When the C<sub>i</sub> defect in a-Al<sub>25</sub>Hf<sub>12.5</sub>O<sub>62.5</sub> (averaged over sites, E<sub>F</sub> = E<sub>VBM</sub>, μ<sub>C</sub> = E(graphite) per atom) is calculated with r²SCAN (remark: the same calculation in HSE06 failed its lab check; a learned potential made the glass), the formation energy for q = +4 is -3.82 eV, the formation energy for q = +3 is -1.50 eV, the formation energy for q = +2 is -0.68 eV, the formation energy for q = +1 is 2.08 eV, the formation energy for q = 0 is 4.77 eV and the formation energy for q = -1 is 7.50 eV.